Simulation summary

1. Al5C3N [No. 186]: r2SCAN+SOC (remark: The undoped crystal's own electrons and holes change the coefficient by 10 μV/K or more up to 10¹⁸ per cm³ at 900 K, and the second set's often at heavier doping and lower temperature too. Those values hang on the gap, and on giving electrons and holes the same relaxation time. r2SCAN usually makes a gap too narrow. HSE06 gives these bands a gap of 1.62 eV) undoped Seebeck coefficient (600 K) -690 μV/K, undoped Seebeck coefficient (900 K) -460 μV/K
2. ScBiS3 [No. 11]: r2SCAN+SOC (remark: The undoped crystal's own electrons and holes change the coefficient by 10 μV/K or more up to 10¹⁸ per cm³ at 900 K, and the second set's often at heavier doping and lower temperature too. Those values hang on the gap, and on giving electrons and holes the same relaxation time. r2SCAN usually makes a gap too narrow. HSE06 gives these bands a gap of 1.39 eV) undoped Seebeck coefficient (600 K) 37 μV/K
3. Cu2InBS4 [I-4]: r2SCAN+SOC undoped Seebeck coefficient (a, 900 K) -615 μV/K, undoped Seebeck coefficient (c, 900 K) -606 μV/K
4. Bi2SmO4Cl [No. 123]: r2SCAN+SOC undoped Seebeck coefficient (a, 900 K) -608 μV/K, undoped Seebeck coefficient (c, 900 K) -543 μV/K
5. AgYBaSe2S [No. 63]: r2SCAN+SOC undoped Seebeck coefficient (900 K) -216 μV/K
6. CuHfGe [No. 139]: HSE06+SOC undoped Seebeck coefficient (300 K) -2 μV/K, undoped Seebeck coefficient (600 K) -3 μV/K, undoped Seebeck coefficient (900 K) -3 μV/K
7. SnAg2BaSeS3 [No. 1]: r2SCAN+SOC (remark: The undoped crystal's own electrons and holes change the coefficient by 10 μV/K or more up to 10¹⁸ per cm³ at 900 K, and the second set's often at heavier doping and lower temperature too. Those values hang on the gap, and on giving electrons and holes the same relaxation time. r2SCAN usually makes a gap too narrow. HSE06 gives these bands a gap of 1.21 eV) undoped Seebeck coefficient (best conducting, 600 K) -173 μV/K, undoped Seebeck coefficient (best conducting, 900 K) -103 μV/K, undoped Seebeck coefficient (second, 600 K) 3 μV/K, undoped Seebeck coefficient (second, 900 K) 42 μV/K, undoped Seebeck coefficient (third, 600 K) -164 μV/K, undoped Seebeck coefficient (third, 900 K) -104 μV/K
8. Sc2GeTe4 [No. 12]: r2SCAN+SOC (remark: The undoped crystal's own electrons and holes change the coefficient by 10 μV/K or more up to 10¹⁹ per cm³ at 600 K and up to 10²⁰ at 900 K, and the second set's often at heavier doping and lower temperature too. Those values, of which some even have their sign reversed, hang on the gap, and on giving electrons and holes the same relaxation time. r2SCAN usually makes a gap too narrow. HSE06 gives these bands a gap of 0.66 eV) undoped Seebeck coefficient (300 K) -198 μV/K, undoped Seebeck coefficient (600 K) -115 μV/K, undoped Seebeck coefficient (900 K) -78 μV/K